First-principles data

Crystal & Space group & Theory & Remark & Result \\
\hline
MnFe$_2$Ni$_2$ & No. 123 & PET-OMat-S (machine-learned potential) & - & volume of the unit cell 112.1 Å³; number of formula units Z 2 \\
HgMgZnS2Se & Pm & r²SCAN & - & volume of the unit cell (Z = 2) 284.7 Å³; volume per atom 23.72 Å³ \\
TmPaTc$_2$ & No. 225 & r²SCAN & - & volume of the unit cell 311.5 Å³; number of formula units Z 4; volume per atom 19.47 Å³ \\
Pb3Sn2S2Se3 & R3m & GGA-PBE & - & volume of the unit cell (hexagonal axes) 848.5 Å³; number of atoms in the cell 30 \\
Fe$_4$Si$_5$Ge$_3$ & No. 5 & GGA-PBEsol & - & volume of the unit cell 361.6 Å³; number of formula units Z 2 \\
CaCuSb & No. 194 & PET-MAD-S 1.6 (machine-learned potential) & - & volume of the unit cell (6 atoms) 140.5 Å³ \\
Y$_4$Rh$_3$ & No. 220 & r²SCAN & - & volume of the unit cell (Z = 4) 629.2 Å³ \\
Sr$_2$GaNbO$_6$ & No. 123 & GGA-PBEsol & - & volume of the unit cell (Z = 1) 123.8 Å³; volume per atom 12.38 Å³ \\
TiMo$_2$Al$_2$ & No. 127 & SevenNet-0 (machine-learned potential) & doubtful: it relaxed to a cell whose proportions differ from the given one's by over 8% & volume of the unit cell 161.2 Å³; number of atoms in the cell 10 \\
SrMoF$_6$ & No. 12 & GGA-PBEsol & - & volume of the unit cell 229.3 Å³; number of formula units Z 2; volume per atom 14.33 Å³ \\
YMn2O6 & No. 162 & optB88-vdW & - & volume of the unit cell 101.8 Å³; number of atoms in the cell 9 \\
Mo$_4$RhPt & No. 216 & PET-OMat-S (machine-learned potential) & - & volume of the unit cell (Z = 4) 382.1 Å³ \\
WMoN2 & Cc & r²SCAN & - & volume of the unit cell (32 atoms) 326.1 Å³ \\
Cu$_3$WO$_6$ & No. 205 & r²SCAN & - & volume of the unit cell (80 atoms) 938.4 Å³ \\
K$_2$AgF$_3$ & No. 164 & PBEsol0 & - & volume of the unit cell (6 atoms) 101.6 Å³ \\
GaGe & No. 129 & GGA-PBEsol & - & volume of the unit cell 72.77 Å³; number of formula units Z 2 \\
HfWV$_2$Si$_4$ & No. 25 & HSE06 & - & volume of the unit cell (8 atoms) 116.4 Å³ \\
Ni$_2$Cu$_3$In$_5$ & No. 8 & GGA-PBEsol & - & volume of the unit cell 327.2 Å³; number of atoms in the cell 20; volume per atom 16.36 Å³ \\
Ba4Pd11Cd2 & C2/m & r²SCAN & - & volume of the unit cell 755.1 Å³; number of atoms in the cell 34 \\
MgCd$_4$HgSe$_4$S$_2$ & No. 8 & SevenNet-0 (machine-learned potential) & - & volume of the unit cell (24 atoms) 680.6 Å³ \\
TaVNi & No. 38 & r²SCAN & - & volume of the unit cell 329.8 Å³; number of atoms in the cell 24 \\
SnIBr$_2$ & No. 12 & HSE06+D3 & - & volume of the unit cell 754.5 Å³; number of atoms in the cell 16; volume per atom 47.16 Å³ \\
InBNP & No. 156 & GGA-PBEsol & - & volume of the unit cell 54.83 Å³; number of atoms in the cell 4; volume per atom 13.71 Å³ \\
Ti3Ir2NiInAl2 & Amm2 & HSE06 & - & volume of the unit cell 273.1 Å³; number of atoms in the cell 18; volume per atom 15.17 Å³ \\